DFT results

Task: estimate the r2SCAN result for orthorhombic Ba8Ag2In3 (Cmmm).
Answer: magnetisation 0.035 T and spin polarisation at Fermi level 18 %